- hexagonal RbAu2 (P6/mmm, hexagonal): r²SCAN+rVV10, from the optical spectrum plasma energy of the free electrons 4.32 eV
- orthorhombic CoBeP (Pnma, orthorhombic): DFT-PBE net magnetic moment 0.0 μB/atom
- tetragonal VRh2Al2 (P4mm, tetragonal): PBEsol, quasi-harmonic to first order mean linear thermal expansion at 300 K by PBEsol 8.6 10⁻⁶/K, mean linear thermal expansion from 300 to 1000 K by PBEsol 9.5 10⁻⁶/K, mean Grüneisen parameter at 300 K by PBEsol 1.86, thermal pressure coefficient at 300 K by PBEsol 5.28 MPa/K
- Ruddlesden-Popper Ba2SnO4: hybrid DFT (HSE06) calculated least direct gap 4.81 eV, density 6.64 g/cm³, energy above competing phases -31 meV/atom; vs experiment: Ba2SnO4 (I4/mmm): density = 6.4 g/cm³ (nanostructure, experimental, nanocrystalline powder, hydrostatic in toluene)
- orthorhombic SrZnSi2 (Cmcm, orthorhombic): PBEsol with the coupling to phonons Sommerfeld coefficient γ 3.89 mJ/(mol K²)
- monoclinic NaLaZnWO6 (C2/m, monoclinic): hybrid DFT (HSE06) calculated band gap 4.7 eV
- cubic VMn (Pm-3m, cubic), (110) facet, 9.9 Å film: DFT-PBE (remark: doubtful: it includes the strain energy of another functional's geometry) surface energy 3.3 J/m2
- trigonal Ca3O2(CN2) (P-3m1, trigonal): DFT (r2SCAN) density 2.88 g/cm³, energy above competing phases 26 meV/atom, cohesive energy 5.74 eV/atom